DFT results

compound, symmetry, case, method, result
La3AlCrS7, "P6_3, hexagonal", -, r²SCAN, quadrupole coupling size (Al) 1.78 MHz; highest NQR line (Al) 0.534 MHz; field gradient Vzz (Cr) 0.85 ×10²¹ V/m²; field gradient's asymmetry (Cr) 0.00; quadrupole coupling size (Cr) 3.07 MHz; highest NQR line (Cr) 1.54 MHz
In2S3, "Cmc2_1, orthorhombic", -, r2SCAN+rVV10 and r2SCAN, largest longitudinal e 0.31 C/m²; size of hydrostatic d 1.4 pC/N; largest thickness coupling k2 0.9 %; largest shear thickness coupling k2 3.5 %; largest clamped film e31f 0.47 C/m²; largest harvesting figure 1.9 GPa
AgCuZnGeTe4, "I-4, tetragonal", "(1 1 0) face, top layer a half layer of Te, then ZnGe and, on the other side, top layer a half layer of Te, then AgCuTe2", r2SCAN+rVV10, mean surface energy 0.55 J/m²; mean tensile surface stress averaged over directions 0.5 N/m
SiGeS4, P-3m1, -, HSE, calculated smallest direct gap 1.841 eV
SrCu3Si, P4/nmm, -, r²SCAN, energy of formation -0.20 eV per atom
Ba2Rh2Sn, C2/c, -, r²SCAN, unscreened plasma energy of free electrons 2.48 eV; least unscreened plasma energy over polarisations 1.88 eV; lowest plasmon 10.56 eV; plasmonic quality −ε1/ε2 at 633 nm 0.00; sunlight absorbed by an opaque piece 48 %; daylight through a 10 nm film 29 %
PbSe3, P21/m, -, r2SCAN+rVV10, density 6.25 g/cm³; energy above competing phases 93 meV/atom; cohesive energy 3.04 eV/atom
V5Cr4, I4/mmm, -, r²SCAN, lattice constant a 8.742 Å; lattice constant c 2.892 Å; density 6.954 g/cm³; mean distance to the nearest neighbour 2.480 Å
β-V2O5, -, vanadium interstitial, r2SCAN+rVV10 with HSE06 band edges, transition level above valence band (+5/+4) 2.02 eV; transition level below conduction band (+5/+4) 0.87 eV
YIrO4, "P2_1/c, monoclinic", "(0 0 1) face, top layer O, then Y", r²SCAN, tensile surface stress averaged over directions 0.9 N/m
Tb, "R-3m, rhombohedral", -, r²SCAN, plasma frequency 3.07 eV; rms Fermi velocity 3.72 ×10⁵ m/s; resistivity times mean free path 20.6 ×10⁻¹⁶ Ω m²; lowest plasma frequency 2.09 eV; highest plasma frequency 3.45 eV; resistivity times mean free path along best axis 17.0 ×10⁻¹⁶ Ω m²
CeNi2P2, I4/mmm, -1.6% biaxial strain in the (100) plane, HSE, calculated band gap 0.00 eV
MgBr2(0001) [P-3m1]/InGaSb2(100) [P-4m2] [zincblende (110)] stack, -, -, r2SCAN+rVV10 with HSE06 band edges, valence offset (film less substrate) -3.47 eV; conduction offset (film less substrate) 1.88 eV
K2MnIn2O6, "C2/m, monoclinic", -, r2SCAN+U shifted to the HSE06 gap, refractive index at 589 nm (perpendicular to the ab plane) 1.89; refractive index at 589 nm (along a) 2.07; refractive index at 589 nm (along b) 2.08
AgGaZn5, "P4/mmm, tetragonal", -, N12, volume 16.3 Å³ per atom
HfRh2Sn2, "Pmmn, orthorhombic", -, r²SCAN, elastic constant (C44) 49.4 GPa; elastic constant (C55) 37.8 GPa; elastic constant (C66) 21.9 GPa